trigonal Mo$_{4}$FeN$_{7}$ (P-3)
functional: the learned potential PET-OMATPES, at its own relaxed structure and not DFT's
volume after relaxation with a machine learning potential: 11.93 Å³/atom
ML-potential energy of formation for structures optimised with the same potential: -0.227 eV/atom
ML-potential decomposition energy (negative if stable, all structures relaxed with the same potential): 219 meV per atom

monoclinic Rh$_{3}$W$_{2}$Ta$_{3}$Si$_{4}$ (Pm)
functional: the learned potential PET-MAD, at its own relaxed structure and not DFT's
volume after relaxation with a machine learning potential: 14.64 Å³/atom
ML-potential energy of formation for structures optimised with the same potential: -0.631 eV/atom
ML-potential decomposition energy (negative if stable, all structures relaxed with the same potential): 70 meV per atom

Sr3Pd2Bi4I2 (I4/mmm)
functional: the learned potential PET-MAD, at its own relaxed structure and not DFT's
volume after relaxation with a machine learning potential: 32.04 Å³/atom
ML-potential energy of formation for structures optimised with the same potential: -0.978 eV/atom
ML-potential decomposition energy (negative if stable, all structures relaxed with the same potential): 66 meV per atom

monoclinic SnRh$_{2}$SbP$_{2}$ (P2$_{1}$)
functional: the learned potential PET-MAD, at its own relaxed structure and not DFT's
volume after relaxation with a machine learning potential: 18.61 Å³/atom
ML-potential energy of formation for structures optimised with the same potential: -0.589 eV/atom
ML-potential decomposition energy (negative if stable, all structures relaxed with the same potential): 19 meV per atom